Simulation summary

When In2As4N3Sb3 (P3m1) is calculated with rVV10, the conventional cell volume (Z = 1) is 265.5 Å³.